Computed values

[DFT (r2SCAN)] YPdCuSn (space group F-43m, cubic): average Bader volume of Y = 14.4 Å3, average Bader volume of Pd = 21.2 Å3, average Bader volume of Cu = 16.4 Å3, average Bader volume of Sn = 22.6 Å3
[r²SCAN+U+rVV10] K2LiMnCl6 (space group P-3m1, trigonal): V/N = 23.6 Å³/atom
[DFT (r2SCAN)] Sr3Pd3Cu2 (space group Cmcm, orthorhombic): wavelength of the reflectance dip = 400 nm, R at the reflectance dip = 40 %
[DFT (LDA)] TlLiCu2Br4 (space group I222): hole conductivity effective mass (directional harmonic mean) = 1.383 m_e
[HSE06 + SOC] As5Te7I (space group Cm): intrinsic thermopower at room temperature = -505 μV K⁻¹, intrinsic thermopower at 600 K = -304 μV K⁻¹, intrinsic thermopower at 900 K = -227 μV K⁻¹
[HSE06 + SOC] In0.4375Al0.4375Ga0.125As0.9375Sb0.0625/In0.3125Al0.1875Ga0.5As0.5Sb0.5 on InP(001): CBO (In0.3125Al0.1875Ga0.5As0.5Sb0.5 − In0.4375Al0.4375Ga0.125As0.9375Sb0.0625) = 0.122 eV, VBO (In0.4375Al0.4375Ga0.125As0.9375Sb0.0625 − In0.3125Al0.1875Ga0.5As0.5Sb0.5) = -0.550 eV, theoretical band gap of In0.4375Al0.4375Ga0.125As0.9375Sb0.0625 = 1.197 eV, theoretical band gap of In0.3125Al0.1875Ga0.5As0.5Sb0.5 = 0.769 eV
[hybrid DFT (HSE06)] CuNiP (space group P4/nmm, tetragonal): mean density of states in a window of roughly ±0.2 eV centred on EF = 0.443 states/eV per atom
[DFT (r2SCAN)] RbB3O5 (space group P212121, orthorhombic): effective mass of electrons = 0.60 m_e
[hybrid DFT (HSE06)] Cs3K2AgSb2 (space group R-3m): theoretical E_gap = 1.61 eV
[r²SCAN+U] Ba3Fe2WO9 (space group P-3m1, trigonal): E_hull = 0.0 meV/atom, mass density = 7.12 g cm⁻³
[SG4] Al5Ge (space group Cmmm, orthorhombic): V/N = 16.4 Å³/atom
[DFT (r2SCAN)] CsTlRuF6 (space group Imm2, orthorhombic): Curie–Weiss temperature = -0.77 K